At the HSEsol level, substitutional Ti on the In site (Ti$_{In}$) (6-fold site) in Pd$_{2}$In$_{3}$ intermetallic [P-3m1, #164] (substitution level 1/18) shows a density of states N(E) averaged over approximately E$_{F}$ ± 0.4 eV of 0.282 states/eV per atom.
At the DFT-r2SCAN level, O12Te3Tl2U [R-3m] shows a formation energy of -1.5 eV/atom.